Task: estimate the r2SCAN with HSE06's shift result for Zn0.3Ga0.29In0.22Zr0.19O1.45 glass (remark: a learned potential made the glass).
Answer: refractive index at a wavelength of 633 nm 2.011

Q: What does r2SCAN with HSE06's shift give for InGaZnOx glass (In:Ga:Zn = 43:40:17) (remark: a learned potential made the glass)?
A: The refractive index at a wavelength of 633 nm is 2.023.

Q: What does r2SCAN with HSE06's shift give for SiNH glass (atomic ratio Si:N:H = 79:16:5, density 2.418 g/cm³) (remark: a learned potential made the glass; this method failed a lab check: refractive index)?
A: The refractive index at a wavelength of 633 nm is 3.791.

Q: What does r2SCAN with HSE06's shift give for amorphous Zn74Si14In12 oxide (remark: a learned potential made the glass)?
A: The refractive index at a wavelength of 633 nm is 1.948.